Computed values

[r2SCAN+rVV10] NH₄La(C₂O₄)₂ (P2₁/c): formation energy from the elements = -1.47 eV per atom
[r2SCAN+rVV10] I41/amd Sn(101) on Cmce P(010): closest atomic contact across the interface = 3.09 Å, interface dipole = -0.42 eV
[SevenNet-0 (machine-learned potential)] PbFI, nanosheet (remark: without LO-TO splitting): maximum zone-center phonon frequency (no LO-TO splitting) = 240 cm^-1
[r²SCAN] GaNi (P6/mmm): theoretical density = 7.69 g/cm³, cohesive energy Ec = 4.15 eV per atom, density of states at the Fermi energy = 0.365 per eV per atom
[PET-OMAD-S (machine-learned potential)] Zn2HgSbI3 (Pm): GH = 6.14 GPa, Hill-averaged Young's modulus = 16.23 GPa, ν_VRH = 0.321, vL (polycrystal) = 2.081 km s⁻¹, polycrystalline shear wave velocity = 1.068 km s⁻¹, Debye temperature from elastic constants = 107.1 K
[r²SCAN] Ga₄CuPdSr₂ (Amm2), (100) surface, top layer Ga, then SrPd: E_vac − EF = 3.76 eV
[r2SCAN+rVV10] orthorhombic CaTi₂O₄(001)/trigonal BaSb₂O₆(112̄0) stack: closest atomic contact across the interface = 1.70 Å, interface dipole = -1.75 eV
[r²SCAN] IrLi₆RbO₆ (R3̄m): E_hull = 4 meV atom⁻¹, cohesive energy Ec = 4.20 eV per atom, theoretical density = 4.95 g/cm³, formation energy per atom including spin-orbit coupling = -1.755 eV per atom
[r²SCAN] Hf₂O₉P₂ (Cmce): hole eff. mass (a direction) = 1.9 mₑ, hole effective mass along [010] = 2.8 mₑ, effective mass of holes in the c direction = 36 mₑ
[r2SCAN+rVV10] MgCl₂·12H₂O (P2₁/c): DOS effective mass md* of the conduction band = 0.54 mₑ, Nc at room temperature = 9.9e+18 cm⁻³, energy of the next conduction band above the lowest one = 0.59 eV, hole mass = 37 mₑ, valence-band density-of-states effective mass = 17 mₑ, effective density of states in the valence band at room temperature = 1.7e+21 cm⁻³
[r²SCAN] RuNb₃Ta₂ (Cmmm), (010) surface, 6.8 Å film: ⟨dNN⟩ = 2.746 Å, distance between the top and bottom atomic planes of the slab = 4.594 Å, smallest interatomic separation = 2.644 Å
[r²SCAN] GePoO₄ (I4₁/amd): nearest-neighbour Ge–O distance = 1.75 Å, nearest-neighbour Po–O distance = 2.28 Å